Crystal  Space group  Method  Remark  Result
rock-salt scandium mononitride  Fm-3m  RPBE  -  volume of the unit cell (Z = 4) 94.34 Å³
trigonal Al4Se3S  P3m1  PET-MAD-S 1.6+D3(BJ) (machine-learned potential)  -  unit-cell volume 192.4 Å³; number of formula units Z 1
Mn3N  P6322  rMS-RPBEl  doubtful  unit cell volume (Z = 2) 90.64 Å³
monoclinic Ga2PdO5  C2/m  r2SCAN meta-GGA  -  unit cell volume (32 atoms) 385.0 Å³
orthorhombic ZnMgGeO4  Imma  DFT (PBEsol)  -  unit cell volume (28 atoms) 296.4 Å³
tetragonal Zn2Ge3Cu3O8  P4mm  DFT-LDA  doubtful: it relaxed to a cell whose proportions differ from the given one's by over 8%  unit cell volume 193.7 Å³; number of atoms in the cell 16; volume per atom 12.11 Å³
orthorhombic CuLi2N  Cmcm  r2SCAN+rVV10  -  volume of the conventional unit cell (16 atoms) 167.0 Å³
tetragonal Pd4TiSc3  P4/mmm  r2SCAN meta-GGA  -  unit-cell volume (8 atoms) 139.1 Å³; volume per atom 17.39 Å³